Computed values

La5Pb3S in P63/mcm | DFT-r2SCAN | states at the Fermi level: 0.49 per eV per atom
Ag₂Au₅Al₃ in C2/c | DFT-r2SCAN | states at the Fermi level: 0.23 per eV per atom
YAg₅Al₂ in Immm | DFT-r2SCAN | states at the Fermi level: 0.38 per eV per atom
Sr₅Al₆ in P6̄m2 | DFT-r2SCAN | states at the Fermi level: 0.58 per eV per atom
Y₅PtBi₂ in Pnma | r²SCAN+rVV10 | states at the Fermi level: 0.48 per eV per atom
CaIr₄Si₂ in P4₂/mnm | DFT-r2SCAN | states at the Fermi level: 0.53 per eV per atom
Ag6Zn5In in Cmmm | DFT-r2SCAN | states at the Fermi level: 0.23 per eV per atom
Rh₂CrSn in P4/mmm | DFT-r2SCAN | states at the Fermi level: 0.57 per eV per atom